First-principles data

When TaB$_2$(0001)/PdF$_4$(100) is calculated with r2SCAN+rVV10, the minimum interfacial distance is 1.88 Å.

When P-3m1 Co2AlSi2(11-20) on Pnma Ca3AsN(100) is calculated with r2SCAN+rVV10, the minimum interfacial distance is 1.89 Å and the interface dipole potential is 3.29 eV.

We ran r2SCAN+rVV10 on NiB(010)/Sr$_4$P$_2$O(001) and found that its minimum interfacial distance is 2.38 Å and its interface dipole potential is 2.60 eV.

When RhSi(110)/ZnF$_2$(110), lattice match 2 is calculated with r2SCAN+rVV10, the minimum interfacial distance is 1.76 Å and the interface dipole potential is -0.587 eV.

We ran r2SCAN+rVV10 on Nb$_3$Te$_4$(10-10)/NaHoS$_2$(10-14) and found that its minimum interfacial distance is 2.59 Å and its interface dipole potential is 0.38 eV.

We ran r2SCAN+rVV10 on Pt(100)/SrMnO$_3$(100) and found that its minimum interfacial distance is 2.08 Å and its interface dipole potential is -0.454 eV.

When P-3m1 PtSe2(0001) on Pmn21 Cu2MgSiS4(010) is calculated with r2SCAN+rVV10, the minimum interfacial distance is 2.48 Å and the interface dipole potential is -0.202 eV.

We ran r2SCAN+rVV10 on Pnma Sr3SiO(010) on P3221 SiO2(10-11), fit 3 and found that its minimum interfacial distance is 1.59 Å.

When Bi$_2$SiO$_5$(100)/MnTiO$_3$(01-12) is calculated with r2SCAN+rVV10, the minimum interfacial distance is 1.92 Å.

We ran r2SCAN+rVV10 on TiGa$_3$(101)/MgCO$_3$(10-14) and found that its minimum interfacial distance is 2.22 Å and its interface dipole potential is 0.572 eV.

We ran r2SCAN+rVV10 on WC(10-10)/TeO$_2$(101) and found that its minimum interfacial distance is 2.09 Å and its interface dipole potential is 0.54 eV.

When Ni$_2$Ge(100)/monoclinic BiVO$_4$(010) is calculated with r2SCAN+rVV10, the minimum interfacial distance is 1.88 Å and the interface dipole potential is -0.24 eV.

We ran r2SCAN+rVV10 on Co$_2$FeAl(100)/AlSb(100) and found that its minimum interfacial distance is 2.27 Å and its interface dipole potential is -0.984 eV.

We ran r2SCAN+rVV10 on P6/mmm NdGa2(0001) on Fm-3m Rb2Se(111) and found that its minimum interfacial distance is 3.02 Å and its interface dipole potential is 2.77 eV.

We ran r2SCAN+rVV10 on TiSb$_2$(101)/AlGaAs$_2$(112) [zincblende (110)] and found that its minimum interfacial distance is 2.60 Å and its interface dipole potential is -0.38 eV.

When NdZn(111)/Ca$_2$Pt$_3$O$_8$(0001) is calculated with r2SCAN+rVV10, the minimum interfacial distance is 1.92 Å and the interface dipole potential is 0.44 eV.

When Co$_2$Si(001)/rhombohedral GeTe(11-20) is calculated with r2SCAN+rVV10, the minimum interfacial distance is 2.38 Å and the interface dipole potential is 0.11 eV.

We ran r2SCAN+rVV10 on Pm-3m TiTc(100) on P-4m2 AlInAs2(100) [zincblende (110)] and found that its minimum interfacial distance is 2.46 Å and its interface dipole potential is -0.38 eV.

We ran r2SCAN+rVV10 on Ru(0001)/AlAs(111)A and found that its minimum interfacial distance is 2.52 Å and its interface dipole potential is 1.53 eV.

We ran r2SCAN+rVV10 on Pt$_2$Si(112)/BiFeO$_3$(11-20) and found that its minimum interfacial distance is 1.69 Å and its interface dipole potential is 0.58 eV.

We ran r2SCAN+rVV10 on monoclinic Ga$_2$O$_3$(100)/Si(100) and found that its minimum interfacial distance is 1.64 Å.

We ran r2SCAN+rVV10 on CrSb(10-11)/hexagonal BN(0001) and found that its minimum interfacial distance is 2.32 Å and its interface dipole potential is 0.805 eV.

When Pm-3m LaCd(110) on P4mm PbTiO3(100) is calculated with r2SCAN+rVV10, the minimum interfacial distance is 2.40 Å and the interface dipole potential is -0.22 eV.

When Mn$_2$Au(001)/NaScO$_2$(10-14) is calculated with r2SCAN+rVV10, the minimum interfacial distance is 2.02 Å and the interface dipole potential is 2.62 eV.

We ran r2SCAN+rVV10 on Ca(111)/ScAl$_3$C$_3$(0001) and found that its minimum interfacial distance is 2.59 Å and its interface dipole potential is 1.92 eV.

When TaSb$_2$(001)/RbErO$_2$(10-14) is calculated with r2SCAN+rVV10, the minimum interfacial distance is 1.95 Å and the interface dipole potential is 3.69 eV.

When TiSi$_2$(010) (Cmcm)/Mo$_2$N(101) is calculated with r2SCAN+rVV10, the minimum interfacial distance is 2.40 Å and the contact potential V$_c$ is 0.621 eV.

We ran r2SCAN+rVV10 on Ir(110)/AgCuS(010) and found that its minimum interfacial distance is 2.27 Å and its interface dipole potential is -0.29 eV.

We ran r2SCAN+rVV10 on Fd-3m ZnGa2O4(100) on Fd-3m ZnCr2O4(100) and found that its minimum interfacial distance is 1.96 Å and its interface dipole potential is 0.337 eV.

We ran r2SCAN+rVV10 on Ni$_2$Ge(001)/trigonal GeO$_2$(10-10) and found that its minimum interfacial distance is 1.89 Å and its interface dipole potential is -2.91 eV.

When CaTi$_2$O$_4$(001)/InS(010) is calculated with r2SCAN+rVV10, the minimum interfacial distance is 2.69 Å and the interface dipole potential is -3.00 eV.

We ran r2SCAN+rVV10 on Fm-3m Au(110) on Pnma CaSnO3(001) and found that its minimum interfacial distance is 2.13 Å and its interface dipole potential is 0.174 eV.